DFT results

We ran PBEsol on δ-MoN (P63mc) and found that its unit-cell volume is 157.1 Å³, its number of formula units Z is 8 and its volume per atom is 9.821 Å³.

We ran rev-vdW-DF2 on SnZrS2Te2 (P-3m1) and found that its unit-cell volume (6 atoms) is 156.2 Å³.

When Ga3Hf2 (Fdd2) is calculated with PBE, the unit-cell volume is 712.8 Å³ and the number of atoms in the cell is 40.

When Cd4SnSe4Te (R3m) is calculated with PET-OMat-S (machine-learned potential), the unit-cell volume (hexagonal axes, 30 atoms) is 763.6 Å³.